formula; space group; method; result
Hg3ZnSe2STe; Cm; Stillinger-Weber (force field); "unit-cell volume 436.4 Å³; number of formula units Z 2; volume per atom 27.28 Å³"
rhombohedral CsGeI3; -; r²SCAN; unit-cell volume (hexagonal axes, 15 atoms) 668.5 Å³
In6As5Sb; Cm; PBEsol; "unit-cell volume 697.0 Å³; number of atoms in the cell 24"
monoclinic GeO2; -; PET-OMAD-S (machine-learned potential); unit-cell volume (18 atoms) 167.1 Å³
BiTaSe4; Pnna; PBEsol; unit-cell volume (Z = 4) 616.9 Å³
Ti2Zr2BiSb; Cmcm; SOGGA; "unit-cell volume 497.8 Å³; number of atoms in the cell 24; volume per atom 20.74 Å³"
Bi3SbS2Te2Se2; Cm; optB88-vdW; unit-cell volume (20 atoms) 622.4 Å³
RhFe; I41/amd; PBEsol; "unit-cell volume (Z = 4) 100.6 Å³; volume per atom 12.58 Å³"